With r2SCAN+rVV10, we obtain for the interface between CuPd(110) and TiO₂(101) (anatase type) (remark: this method failed a lab check: a work of adhesion's change between two substrates) a work of separation of 0.99 J m-2, a work of adhesion (limited to the metal's work of cohesion) of 0.99 J m-2 and a contact angle θ of 120 deg.
With r2SCAN+rVV10, we obtain for P4/mmm TiAlN2(001) [rock salt (100)] on P4/nmm SnO(001) (remark: this method failed a lab check: work of separation) a work of separation of 0.79 J m-2.
Calculations on La₂O₂Se(01-11) on top of BaO(100) with r2SCAN+rVV10 yield a work of separation of 0.694 J m-2, a shortest interatomic distance across the interface of 2.37 angstrom and an interface dipole barrier of 1.25 eV.
Calculations on NdTe(100) on top of Nb₅Si₃(100) with r2SCAN+rVV10 yield a work of separation of 2.00 J m-2, a shortest interatomic distance across the interface of 2.91 angstrom and a contact potential V_c of -1.32 eV.
Calculations on the interface between Na(110) and ZrO₂(001) (tetragonal zirconia type) with r2SCAN+rVV10 (remark: this method failed a lab check: a work of adhesion's change between two substrates) yield a work of separation of 0.770 J m-2, a work of adhesion (limited to the metal's work of cohesion) of 0.526 J m-2 and a contact angle θ of 0 deg.
With r2SCAN+rVV10, we obtain for the interface between Ir(111) and B-terminated aluminium diboride-type VB₂(0001) a work of separation of 4.33 J m-2, a work of adhesion (limited to the metal's work of cohesion) of 4.33 J m-2, a contact angle θ of 61 deg and an interfacial distance of 1.87 angstrom.
Calculations on LaGa₂(0001) on top of body-centered cubic W(111), lattice match 2 with r2SCAN+rVV10 yield a work of separation of 4.15 J m-2, a shortest interatomic distance across the interface of 2.64 angstrom and a contact potential V_c of -0.0934 eV.
With r2SCAN+rVV10, we obtain for LiAlGe(110) on top of WSe₂(0001) a work of separation of 0.319 J m-2, a shortest interatomic distance across the interface of 2.82 angstrom and an interface dipole barrier of -0.150 eV.
With r2SCAN+rVV10, we obtain for Al(110) on top of Pb₂ZrTiO₆(110) [perovskite (100)] (remark: this method failed a lab check: work of separation) a work of separation of 1.41 J m-2.
Calculations on NiB(010) on top of AgGaS₂(101) with r2SCAN+rVV10 (remark: this method failed a lab check: work of separation) yield a work of separation of 1.28 J m-2.
With r2SCAN+rVV10, we obtain for Bi₄Se₃(0001) on top of SnO₂(101) (remark: this method failed a lab check: work of separation) a work of separation of 0.655 J m-2.
Calculations on Pt₂Si(112) on top of rhombohedral MoS₂(0001) with r2SCAN+rVV10 (remark: this method failed a lab check: work of separation) yield a work of separation of 0.652 J m-2.